First-principles data

## La$_{3}$Rh$_{2}$Ag$_{2}$Ge$_{4}$ [Immm]
r2SCAN results
electrons per atom (filled shells, La 5d): 2.1
band centre from the Fermi level (filled shells, La 5d): -2.34 eV
electrons per atom (filled shells, La 4f): 0.2
band centre from the Fermi level (filled shells, La 4f): -1.89 eV
electrons per atom (filled shells, Rh 4d): 8.3
band centre from the Fermi level (filled shells, Rh 4d): -2.97 eV

## CaAu4In [Cmmm]
r2SCAN results
electrons per atom (filled shells, Au 5d): 9.8
band centre from the Fermi level (filled shells, Au 5d): -4.50 eV
electrons per atom (filled shells, In 5s): 1.4
band centre from the Fermi level (filled shells, In 5s): -5.90 eV
electrons per atom (filled shells, In 5p): 2.5
band centre from the Fermi level (filled shells, In 5p): -3.63 eV

## MgGaBi [Pnma]
r2SCAN+rVV10 results
electrons per atom (filled shells, Ga 4s): 1.8
band centre from the Fermi level (filled shells, Ga 4s): -5.25 eV
electrons per atom (filled shells, Ga 4p): 1.8
electrons per atom (filled shells, Bi 6s): 1.7
band centre from the Fermi level (filled shells, Bi 6s): -11.28 eV
electrons per atom (filled shells, Bi 6p): 3.9

## VPt6Sb [P4/mmm]
r2SCAN results
electrons per atom (filled shells, V 3d): 3.7
band centre from the Fermi level (filled shells, V 3d): -2.26 eV
electrons per atom (filled shells, Pt 5d): 9.0
band centre from the Fermi level (filled shells, Pt 5d): -3.73 eV
electrons per atom (filled shells, Sb 5s): 1.7
band centre from the Fermi level (filled shells, Sb 5s): -10.51 eV

## La$_{3}$YSc$_{4}$O$_{12}$ [Pm]
r2SCAN results
electrons per atom (filled shells, Sc 3d): 1.2
band centre from the valence band top (filled shells, Sc 3d): -2.11 eV
electrons per atom (filled shells, O 2p): 4.9
band centre from the valence band top (filled shells, O 2p): -1.53 eV

## NbFePt$_{6}$ [P4/mmm]
r2SCAN results
electrons per atom (filled shells, Nb 4d): 4.1
band centre from the Fermi level (filled shells, Nb 4d): -4.12 eV
electrons per atom (filled shells, Fe 3d): 6.4
band centre from the Fermi level (filled shells, Fe 3d): -4.25 eV
electrons per atom (filled shells, Pt 5d): 9.0
band centre from the Fermi level (filled shells, Pt 5d): -3.94 eV

## MgZrAg$_{2}$ [P4/mmm]
r2SCAN results
electrons per atom (filled shells, Zr 4d): 3.2
band centre from the Fermi level (filled shells, Zr 4d): -1.69 eV
electrons per atom (filled shells, Ag 4d): 9.8
band centre from the Fermi level (filled shells, Ag 4d): -5.27 eV

## Ca$_{5}$CuAg$_{2}$ [Pbam]
r2SCAN results
electrons per atom (filled shells, Cu 3d): 9.9
band centre from the Fermi level (filled shells, Cu 3d): -3.16 eV
electrons per atom (filled shells, Ag 4d): 9.9
band centre from the Fermi level (filled shells, Ag 4d): -5.02 eV

## Mg$_{9}$Ag$_{11}$Al$_{4}$ [Cmmm]
r2SCAN results
electrons per atom (filled shells, Ag 4d): 9.8
band centre from the Fermi level (filled shells, Ag 4d): -5.61 eV
electrons per atom (filled shells, Al 3p): 2.9
band centre from the Fermi level (filled shells, Al 3p): -3.48 eV

## Sr$_{3}$Sc$_{4}$O$_{9}$ [R3]
r2SCAN results
electrons per atom (filled shells, Sc 3d): 1.3
band centre from the valence band top (filled shells, Sc 3d): -2.09 eV
electrons per atom (filled shells, O 2p): 5.1
band centre from the valence band top (filled shells, O 2p): -1.52 eV

## Ti$_{5}$Au$_{2}$Al [I4/mmm]
r2SCAN results
electrons per atom (filled shells, Ti 3d): 2.9
band centre from the Fermi level (filled shells, Ti 3d): -1.25 eV
electrons per atom (filled shells, Au 5d): 9.6
band centre from the Fermi level (filled shells, Au 5d): -5.29 eV
electrons per atom (filled shells, Al 3p): 2.7
band centre from the Fermi level (filled shells, Al 3p): -2.33 eV

## MgCrSi$_{2}$O$_{6}$ [P2$_{1}$/c]
r2SCAN+U results
electrons per atom (filled shells, Cr 3d): 4.4
band centre from the valence band top (filled shells, Cr 3d): -2.04 eV
electrons per atom (filled shells, Si 3p): 0.9
band centre from the valence band top (filled shells, Si 3p): -7.79 eV
electrons per atom (filled shells, O 2p): 5.2
band centre from the valence band top (filled shells, O 2p): -6.06 eV